Simulation summary

Formula	Space group	Case	Functional	Remark	Result
TlAlF4	C2/c, #15	-	r2SCAN	-	number of electrons in occupied 2p states per F atom 5.7; occupied F 2p band centre relative to the VBM -3.12 eV
Sr3In7Ga2	Cmmm, #65	-	r2SCAN	-	shortest In–Ga bond length 2.68 angstrom; shortest Sr–In bond length 3.35 angstrom; shortest Sr–Ga bond length 3.60 angstrom
La3AgSiS7	P6_3, #173	V(Ag) center	HSE06	-	E(+/0) - E_VBM 0.45 eV; E_CBM - E(+/0) 2.35 eV; E(0/−) - E_VBM 0.73 eV; E_CBM - E(0/−) 2.07 eV
Y2Rh4ZnGa3	P-4m2	-	r2SCAN	-	bulk elastic modulus 135 GPa
Hf3TaNi12	P4/mmm, #123	-	r2SCAN	-	volume-specific absorption cross-section σ_abs/V of a small sphere in H₂O (400–700 nm) 7.6 μm²/μm³; volume-specific absorption cross-section σ_abs/V of a small sphere in H₂O (700–1350 nm) 1.7 μm²/μm³
NaCa2GaF8	Cmmm, #65	-	r2SCAN	-	me* along b 0.57 m_e; effective mass of electrons along the crystallographic c axis 0.61 m_e; me* along a 0.64 m_e
3R-CaSi2	-	-	r2SCAN with spin–orbit coupling	The undoped crystal's own electrons and holes change the coefficient by 10 μV/K or more up to 10²⁰ per cm³ at 300 K, up to 10²¹ at 600 K and up to 10²¹ at 900 K, and the second set's often at heavier doping and lower temperature too. Those values, of which some even have their sign reversed, hang on the overlap, and on giving electrons and holes the same relaxation time. r2SCAN can close a real gap	S (undoped, τ ∝ 1/DOS, 300 K) 35 μV/K; S (undoped, τ ∝ 1/DOS, 600 K) 70 μV/K; S (undoped, τ ∝ 1/DOS, 900 K) 70 μV/K
Sr2AuN	Cmcm	-	HSE06	-	computed SOC-corrected band gap 0.07 eV